{"formula": "K2Sc2As2O", "sg": "I4/mmm", "xc": "rev-vdW-DF2", "cell volume V (Z = 2) [Å³]": 318.6}
{"formula": "AgZn2AlO4", "sg": "Fmm2", "xc": "HSE06 hybrid DFT", "cell volume V [Å³]": 393.1, "number of formula units Z": 4, "volume per atom [Å³]": 12.28}
{"formula": "AlTi15O32", "sg": "Fmmm", "xc": "r2SCAN+U", "cell volume V [Å³]": 1993, "number of formula units Z": 4}
{"formula": "Li5ScO4", "sg": "Pbca", "xc": "r2SCAN meta-GGA", "cell volume V [Å³]": 797.6, "number of atoms in the cell": 80}
{"formula": "CaY2Pt3", "sg": "P4/mmm", "xc": "PET-MAD-S 1.6 (machine-learned potential)", "cell volume V [Å³]": 127.9, "number of formula units Z": 1, "volume per atom [Å³]": 21.31}
{"formula": "SbAsSe3", "sg": "Pnma", "xc": "r2SCAN meta-GGA", "cell volume V (Z = 4) [Å³]": 538.4}
{"formula": "SrAl2Po4", "sg": "I422", "xc": "PET-MAD-S 1.6 (machine-learned potential)", "cell volume V (Z = 2) [Å³]": 508.1}
{"formula": "CaMgTi4O8", "sg": "Amm2", "xc": "DFT (PBEsol)", "cell volume V (Z = 2) [Å³]": 282.1}
{"formula": "CaSnSSe", "sg": "Pmm2", "xc": "DFT (PBEsol)", "cell volume V (Z = 1) [Å³]": 98.22}
{"formula": "YAg8Al4", "sg": "I4/mmm", "xc": "r2SCAN meta-GGA", "cell volume V (26 atoms) [Å³]": 456.3}
{"formula": "barium hexafluorogermanate", "sg": "R-3m", "xc": "TPSS", "cell volume V (hexagonal axes) [Å³]": 340.3, "number of atoms in the cell": 24}
{"formula": "BaSrZr2O6", "sg": "P4/mmm", "xc": "r2SCAN meta-GGA", "cell volume V [Å³]": 145.9, "number of atoms in the cell": 10, "volume per atom [Å³]": 14.59}